Simulation summary

Cr2LiO12P3 (Cc) by r²SCAN+U → mean Bader basin volume (Li) 3.5 Å³, mean Bader basin volume (Cr) 6.7 Å³, mean Bader basin volume (P) 2.8 Å³, mean Bader basin volume (O) 15.2 Å³
N4RuZr6 (Cmcm) by r2SCAN meta-GGA → mean Bader basin volume (Zr) 13.2 Å³, mean Bader basin volume (Ru) 26.2 Å³, mean Bader basin volume (N) 12.9 Å³
RbSbSe2 (P-1) by r²SCAN+rVV10 → mean Bader basin volume (Rb) 27.5 Å³, mean Bader basin volume (Sb) 28.3 Å³, mean Bader basin volume (Se) 37.1 Å³
Al15AuCu4La5 (I4mm) by r2SCAN meta-GGA → mean Bader basin volume (La) 22.8 Å³, mean Bader basin volume (Cu) 25.7 Å³, mean Bader basin volume (Au) 35.0 Å³, mean Bader basin volume (Al) 16.3 Å³
CsI3KLi (Cmcm) by r²SCAN+rVV10 → mean Bader basin volume (Cs) 42.1 Å³, mean Bader basin volume (K) 21.8 Å³, mean Bader basin volume (Li) 4.3 Å³, mean Bader basin volume (I) 61.5 Å³
Ga2Pt4Zn5 (P2/m) by r2SCAN meta-GGA → mean Bader basin volume (Pt) 20.5 Å³, mean Bader basin volume (Zn) 13.0 Å³, mean Bader basin volume (Ga) 14.8 Å³
AlCrO6Sc2 (R3) by r²SCAN+U → mean Bader basin volume (Sc) 8.5 Å³, mean Bader basin volume (Al) 3.2 Å³, mean Bader basin volume (Cr) 7.7 Å³, mean Bader basin volume (O) 12.3 Å³
VMo2B2 (Cmmm) by r2SCAN meta-GGA → mean Bader basin volume (V) 10.2 Å³, mean Bader basin volume (Mo) 13.9 Å³, mean Bader basin volume (B) 8.2 Å³
Mg2MnNbN4 (P2/m) by r2SCAN meta-GGA → mean Bader basin volume (Mg) 4.6 Å³, mean Bader basin volume (Mn) 8.0 Å³, mean Bader basin volume (Nb) 9.6 Å³, mean Bader basin volume (N) 13.5 Å³
B6Ni12Sr (R-3m) by r2SCAN meta-GGA → mean Bader basin volume (Sr) 16.4 Å³, mean Bader basin volume (Ni) 10.7 Å³, mean Bader basin volume (B) 8.0 Å³
YPd3Ag2 (Cmmm) by r2SCAN meta-GGA → mean Bader basin volume (Y) 13.5 Å³, mean Bader basin volume (Pd) 18.7 Å³, mean Bader basin volume (Ag) 17.2 Å³
IrNbSi (Pnma) by r2SCAN meta-GGA → mean Bader basin volume (Nb) 13.4 Å³, mean Bader basin volume (Ir) 20.0 Å³, mean Bader basin volume (Si) 11.0 Å³
Nb4Ta3Zn (P4/mmm) by r2SCAN meta-GGA → mean Bader basin volume (Ta) 18.7 Å³, mean Bader basin volume (Nb) 17.0 Å³, mean Bader basin volume (Zn) 15.6 Å³
NbPtRhTa (Pmmm) by r2SCAN meta-GGA → mean Bader basin volume (Ta) 13.7 Å³, mean Bader basin volume (Nb) 13.2 Å³, mean Bader basin volume (Rh) 16.9 Å³, mean Bader basin volume (Pt) 19.6 Å³
kyanite-type Al2GeO5 (P-1) by r2SCAN meta-GGA → mean Bader basin volume (Al) 3.2 Å³, mean Bader basin volume (Ge) 7.5 Å³, mean Bader basin volume (O) 12.7 Å³
palladium(III) chloride (C2/c) by r2SCAN meta-GGA → mean Bader basin volume (Pd) 13.9 Å³, mean Bader basin volume (Cl) 26.2 Å³